DFT results

Mn₁₁Fe₈CoB₁₉ [P1, triclinic]
functional: DFT (r2SCAN)
conventional cell volume (39 atoms): 324.9 Å³